DFT results

r2SCAN predicts that K3Na(SO3)2 in P-3m1 has an E(VB) − E(VB−1) of 0.15 eV.
r²SCAN+rVV10 gives CoSi (100) grown on MgF2 (100) (remark: this method failed a lab check: work of separation) a work of separation (WoS) of 0.45 J/m2.
vdW-DF-cx predicts that monoclinic GaInS2Te in Cc has an enthalpy of formation of -0.5 eV per atom.
r2SCAN gives monoclinic CaLa2O6Ru in P21/c a nearest-neighbour bond length d(Ru–O) of 1.99 Å, a nearest-neighbour bond length d(Ca–O) of 2.27 Å and a nearest-neighbour bond length d(La–O) of 2.39 Å.